Calculations on ZrPd5In4 (P4/mmm, tetragonal) with r²SCAN yield a conventional cell volume (Z = 1) of 178.3 Å³ and a volume per atom of 17.83 Å³.
Calculations on La2Fe2Al2C (C2/m, monoclinic) with SevenNet-l3i5 (machine-learned potential) yield a unit cell volume of 259.7 Å³ and a number of atoms in the cell of 14.